DFT results

Ti5Co (Cmcm) | r2SCAN | formation energy per atom: -0.04 eV atom⁻¹